orthorhombic Rb$_{6}$Au$_{2}$S (Pnnm) was studied in r2SCAN, where its electric field gradient V$_{zz}$ at S equals 0.78 ×10²¹ V/m², its S quadrupolar asymmetry parameter η$_{Q}$ equals 0.20, its unsigned quadrupole coupling constant (QCC) of S equals 1.30 MHz and its frequency of the uppermost S NQR line equals 0.655 MHz.
Within r2SCAN, tetragonal Sr$_{2}$Ag$_{3}$Zn$_{4}$Sn (P-4m2) is found to have an electric field gradient V$_{zz}$ at Sr of 1.93 ×10²¹ V/m², a Sr quadrupolar asymmetry parameter η$_{Q}$ of 0.77, an unsigned quadrupole coupling constant (QCC) of Sr of 14.2 MHz, a frequency of the uppermost Sr NQR line of 2.25 MHz, an electric field gradient V$_{zz}$ at Sn of -10.4 ×10²¹ V/m² and a Sn quadrupolar asymmetry parameter η$_{Q}$ of 0.00.
Within r2SCAN, orthorhombic BaFe$_{2}$Ga$_{3}$ (Cmcm) is found to have an electric field gradient V$_{zz}$ at Ba of -14.6 ×10²¹ V/m², a Ba quadrupolar asymmetry parameter η$_{Q}$ of 0.27, an unsigned quadrupole coupling constant (QCC) of Ba of 83.5 MHz, a frequency of the uppermost Ba NQR line of 42.3 MHz, an electric field gradient V$_{zz}$ at Fe of -9.15 ×10²¹ V/m² and a Fe quadrupolar asymmetry parameter η$_{Q}$ of 0.40.
Within r2SCAN+U, monoclinic Mn$_{4}$O$_{7}$F (P2$_{1}$) is found to have an electric field gradient V$_{zz}$ at F of -10.5 ×10²¹ V/m² and a F quadrupolar asymmetry parameter η$_{Q}$ of 0.86.
tetragonal MgCdSn$_{2}$P$_{4}$ (I-4) was studied in r2SCAN+rVV10, where its electric field gradient V$_{zz}$ at P equals -7.55 ×10²¹ V/m² and its P quadrupolar asymmetry parameter η$_{Q}$ equals 0.71.
cubic Cs$_{2}$CaSnF$_{6}$ (Fm-3m) was studied in r2SCAN, where its electric field gradient V$_{zz}$ at Cs equals 0.00 ×10²¹ V/m², its electric field gradient V$_{zz}$ at Ca equals 0.00 ×10²¹ V/m², its electric field gradient V$_{zz}$ at Sn equals 0.00 ×10²¹ V/m², its electric field gradient V$_{zz}$ at F equals 2.84 ×10²¹ V/m² and its F quadrupolar asymmetry parameter η$_{Q}$ equals 0.00.
orthorhombic KY2AuTe4 (Cmcm, #63) was studied in r2SCAN+rVV10, where its electric field gradient V$_{zz}$ at K equals -0.58 ×10²¹ V/m², its K quadrupolar asymmetry parameter η$_{Q}$ equals 0.10, its unsigned quadrupole coupling constant (QCC) of K equals 0.852 MHz, its frequency of the uppermost K NQR line equals 0.427 MHz, its electric field gradient V$_{zz}$ at Y equals 1.55 ×10²¹ V/m² and its Y quadrupolar asymmetry parameter η$_{Q}$ equals 0.13.
Ca2Pd4Ge3Bi (P-4m2) was studied in r2SCAN, where its electric field gradient V$_{zz}$ at Ca equals 0.77 ×10²¹ V/m², its Ca quadrupolar asymmetry parameter η$_{Q}$ equals 0.35, its unsigned quadrupole coupling constant (QCC) of Ca equals 0.759 MHz, its frequency of the uppermost Ca NQR line equals 0.161 MHz, its electric field gradient V$_{zz}$ at Bi equals -41.6 ×10²¹ V/m² and its Bi quadrupolar asymmetry parameter η$_{Q}$ equals 0.00.
Within r2SCAN, orthorhombic CrFe$_{2}$Ni$_{6}$ (Fmmm) is found to have an electric field gradient V$_{zz}$ at Cr of -0.30 ×10²¹ V/m², a Cr quadrupolar asymmetry parameter η$_{Q}$ of 0.75, an unsigned quadrupole coupling constant (QCC) of Cr of 1.07 MHz, a frequency of the uppermost Cr NQR line of 0.584 MHz, an electric field gradient V$_{zz}$ at Fe of 1.43 ×10²¹ V/m² and a Fe quadrupolar asymmetry parameter η$_{Q}$ of 0.51.
orthorhombic ZnAlF$_{5}$·2H$_{2}$O (Imma) was studied in r2SCAN, where its electric field gradient V$_{zz}$ at Zn equals -4.36 ×10²¹ V/m², its Zn quadrupolar asymmetry parameter η$_{Q}$ equals 0.10, its unsigned quadrupole coupling constant (QCC) of Zn equals 12.8 MHz, its frequency of the uppermost Zn NQR line equals 3.85 MHz, its electric field gradient V$_{zz}$ at Al equals 1.42 ×10²¹ V/m² and its Al quadrupolar asymmetry parameter η$_{Q}$ equals 0.08.
rhombohedral Hf$_{4}$C$_{3}$S (R-3m) was studied in r2SCAN, where its electric field gradient V$_{zz}$ at S equals 3.47 ×10²¹ V/m², its S quadrupolar asymmetry parameter η$_{Q}$ equals 0.00, its unsigned quadrupole coupling constant (QCC) of S equals 5.83 MHz and its frequency of the uppermost S NQR line equals 2.91 MHz.
monoclinic RhSnS$_{4}$ (C2/m) was studied in r2SCAN+rVV10, where its electric field gradient V$_{zz}$ at Rh equals -5.38 ×10²¹ V/m², its Rh quadrupolar asymmetry parameter η$_{Q}$ equals 0.02, its electric field gradient V$_{zz}$ at Sn equals -5.84 ×10²¹ V/m² and its Sn quadrupolar asymmetry parameter η$_{Q}$ equals 0.94.
Within r2SCAN, cubic Li$_{4}$Be$_{3}$(PO$_{4}$)$_{3}$I (P-43n) is found to have an electric field gradient V$_{zz}$ at Li of 0.081 ×10²¹ V/m², a Li quadrupolar asymmetry parameter η$_{Q}$ of 0.00, an unsigned quadrupole coupling constant (QCC) of Li of 0.079 MHz, a frequency of the uppermost Li NQR line of 0.039 MHz, an electric field gradient V$_{zz}$ at Be of -0.068 ×10²¹ V/m² and a Be quadrupolar asymmetry parameter η$_{Q}$ of 0.00.
Ba3Sr5MnTi7O24 (Cm) was studied in r2SCAN+U, where its electric field gradient V$_{zz}$ at Mn equals -0.38 ×10²¹ V/m², its Mn quadrupolar asymmetry parameter η$_{Q}$ equals 0.26, its unsigned quadrupole coupling constant (QCC) of Mn equals 3.05 MHz and its frequency of the uppermost Mn NQR line equals 0.903 MHz.
Within r2SCAN, tetragonal MgAg$_{6}$Sb (P4/mmm) is found to have an electric field gradient V$_{zz}$ at Mg of -0.48 ×10²¹ V/m², a Mg quadrupolar asymmetry parameter η$_{Q}$ of 0.00, an unsigned quadrupole coupling constant (QCC) of Mg of 2.29 MHz, a frequency of the uppermost Mg NQR line of 0.688 MHz, an electric field gradient V$_{zz}$ at Sb of -13.5 ×10²¹ V/m² and a Sb quadrupolar asymmetry parameter η$_{Q}$ of 0.00.
Within r2SCAN+rVV10, Ba(NH3)2Br2 (R-3m) is found to have an electric field gradient V$_{zz}$ at Br of -4.07 ×10²¹ V/m², a Br quadrupolar asymmetry parameter η$_{Q}$ of 0.00, an unsigned quadrupole coupling constant (QCC) of Br of 30.4 MHz and a frequency of the uppermost Br NQR line of 15.2 MHz.
Within r2SCAN, monoclinic NiRhZn$_{4}$ (C2/m) is found to have an electric field gradient V$_{zz}$ at Ni of -2.67 ×10²¹ V/m², a Ni quadrupolar asymmetry parameter η$_{Q}$ of 0.62, an unsigned quadrupole coupling constant (QCC) of Ni of 10.5 MHz, a frequency of the uppermost Ni NQR line of 5.56 MHz, an electric field gradient V$_{zz}$ at Rh of -4.78 ×10²¹ V/m² and a Rh quadrupolar asymmetry parameter η$_{Q}$ of 0.47.
tetragonal Y$_{2}$Pd$_{9}$Sb (P4/mmm) was studied in r2SCAN, where its electric field gradient V$_{zz}$ at Y equals 1.24 ×10²¹ V/m², its Y quadrupolar asymmetry parameter η$_{Q}$ equals 0.00, its electric field gradient V$_{zz}$ at Sb equals 0.69 ×10²¹ V/m², its Sb quadrupolar asymmetry parameter η$_{Q}$ equals 0.00, its unsigned quadrupole coupling constant (QCC) of Sb equals 9.04 MHz and its frequency of the uppermost Sb NQR line equals 2.71 MHz.
monoclinic NaTlFe$_{2}$Cl$_{8}$ (C2/m) was studied in r2SCAN+U+rVV10, where its electric field gradient V$_{zz}$ at Fe equals -2.33 ×10²¹ V/m² and its Fe quadrupolar asymmetry parameter η$_{Q}$ equals 0.27.
cubic Na$_{6}$ZnF$_{8}$ (Fm-3m) was studied in r2SCAN, where its electric field gradient V$_{zz}$ at Na equals 0.56 ×10²¹ V/m², its Na quadrupolar asymmetry parameter η$_{Q}$ equals 0.59, its unsigned quadrupole coupling constant (QCC) of Na equals 1.40 MHz, its frequency of the uppermost Na NQR line equals 0.737 MHz and its electric field gradient V$_{zz}$ at Zn equals 0.00 ×10²¹ V/m².
Within r2SCAN, triclinic MgAu$_{8}$Al$_{2}$ (P-1) is found to have an electric field gradient V$_{zz}$ at Mg of 2.18 ×10²¹ V/m², a Mg quadrupolar asymmetry parameter η$_{Q}$ of 0.22, an unsigned quadrupole coupling constant (QCC) of Mg of 10.5 MHz, a frequency of the uppermost Mg NQR line of 3.11 MHz, an electric field gradient V$_{zz}$ at Al of -0.83 ×10²¹ V/m² and an Al quadrupolar asymmetry parameter η$_{Q}$ of 0.60.
GdSiO (R-3m) was studied in r2SCAN, where its electric field gradient V$_{zz}$ at O equals -0.55 ×10²¹ V/m², its O quadrupolar asymmetry parameter η$_{Q}$ equals 0.04, its unsigned quadrupole coupling constant (QCC) of O equals 0.338 MHz and its frequency of the uppermost O NQR line equals 0.101 MHz.
ZrMoAl6 (P4/mmm) was studied in r2SCAN, where its electric field gradient V$_{zz}$ at Zr equals -3.51 ×10²¹ V/m², its Zr quadrupolar asymmetry parameter η$_{Q}$ equals 0.00, its unsigned quadrupole coupling constant (QCC) of Zr equals 15.0 MHz, its frequency of the uppermost Zr NQR line equals 4.49 MHz, its electric field gradient V$_{zz}$ at Mo equals -14.6 ×10²¹ V/m² and its Mo quadrupolar asymmetry parameter η$_{Q}$ equals 0.00.
La3GeP (Pmmn) was studied in r2SCAN+rVV10, where its electric field gradient V$_{zz}$ at Ge equals -3.99 ×10²¹ V/m², its Ge quadrupolar asymmetry parameter η$_{Q}$ equals 0.97, its unsigned quadrupole coupling constant (QCC) of Ge equals 18.9 MHz, its frequency of the uppermost Ge NQR line equals 2.90 MHz, its electric field gradient V$_{zz}$ at P equals 1.49 ×10²¹ V/m² and its P quadrupolar asymmetry parameter η$_{Q}$ equals 0.91.
Within r2SCAN, hexagonal LaPt$_{2}$Zn$_{3}$ (P6/mmm) is found to have an electric field gradient V$_{zz}$ at La of 26.3 ×10²¹ V/m², a La quadrupolar asymmetry parameter η$_{Q}$ of 0.00, an unsigned quadrupole coupling constant (QCC) of La of 131 MHz, a frequency of the uppermost La NQR line of 28.1 MHz, an electric field gradient V$_{zz}$ at Zn of 8.16 ×10²¹ V/m² and a Zn quadrupolar asymmetry parameter η$_{Q}$ of 0.59.
Within r2SCAN, tetragonal CaTiPt$_{2}$Al (I-4m2) is found to have an electric field gradient V$_{zz}$ at Ca of 2.69 ×10²¹ V/m², a Ca quadrupolar asymmetry parameter η$_{Q}$ of 0.00, an unsigned quadrupole coupling constant (QCC) of Ca of 2.66 MHz, a frequency of the uppermost Ca NQR line of 0.569 MHz, an electric field gradient V$_{zz}$ at Ti of 1.57 ×10²¹ V/m² and a Ti quadrupolar asymmetry parameter η$_{Q}$ of 0.00.
Within r2SCAN, orthorhombic NbRuSi (Pnma) is found to have an electric field gradient V$_{zz}$ at Nb of 3.98 ×10²¹ V/m², a Nb quadrupolar asymmetry parameter η$_{Q}$ of 0.77, an unsigned quadrupole coupling constant (QCC) of Nb of 30.8 MHz, a frequency of the uppermost Nb NQR line of 4.88 MHz, an electric field gradient V$_{zz}$ at Ru of 1.49 ×10²¹ V/m² and a Ru quadrupolar asymmetry parameter η$_{Q}$ of 0.03.
Within r2SCAN, tetragonal Sr$_{2}$RuPt$_{3}$Ge$_{4}$ (P-4m2) is found to have an electric field gradient V$_{zz}$ at Sr of 1.14 ×10²¹ V/m², a Sr quadrupolar asymmetry parameter η$_{Q}$ of 0.24, an unsigned quadrupole coupling constant (QCC) of Sr of 8.39 MHz, a frequency of the uppermost Sr NQR line of 1.39 MHz and a Ru quadrupolar asymmetry parameter η$_{Q}$ of 0.00.
Y8CuAg2 (Cm) was studied in r2SCAN, where its electric field gradient V$_{zz}$ at Cu equals -3.57 ×10²¹ V/m², its Cu quadrupolar asymmetry parameter η$_{Q}$ equals 0.62, its unsigned quadrupole coupling constant (QCC) of Cu equals 19.0 MHz, its frequency of the uppermost Cu NQR line equals 10.1 MHz, its electric field gradient V$_{zz}$ at Ag equals -2.88 ×10²¹ V/m² and its Ag quadrupolar asymmetry parameter η$_{Q}$ equals 0.52.
Within r2SCAN, triclinic Ca$_{2}$AlTiSi$_{2}$O$_{9}$F (P1) is found to have an electric field gradient V$_{zz}$ at Al of 0.64 ×10²¹ V/m², an Al quadrupolar asymmetry parameter η$_{Q}$ of 0.54, an unsigned quadrupole coupling constant (QCC) of Al of 2.28 MHz, a frequency of the uppermost Al NQR line of 0.650 MHz, an electric field gradient V$_{zz}$ at Ti of 2.53 ×10²¹ V/m² and a Ti quadrupolar asymmetry parameter η$_{Q}$ of 0.64.
orthorhombic calcium dicarbide (CaC$_{2}$) (Immm) was studied in r2SCAN, where its electric field gradient V$_{zz}$ at Ca equals -1.38 ×10²¹ V/m², its Ca quadrupolar asymmetry parameter η$_{Q}$ equals 0.59, its unsigned quadrupole coupling constant (QCC) of Ca equals 1.36 MHz, its frequency of the uppermost Ca NQR line equals 0.281 MHz, its electric field gradient V$_{zz}$ at C equals -6.72 ×10²¹ V/m² and its C quadrupolar asymmetry parameter η$_{Q}$ equals 0.02.
Within r2SCAN, ScHfZrRh (P4mm) is found to have an electric field gradient V$_{zz}$ at Rh of -1.23 ×10²¹ V/m² and a Rh quadrupolar asymmetry parameter η$_{Q}$ of 0.00.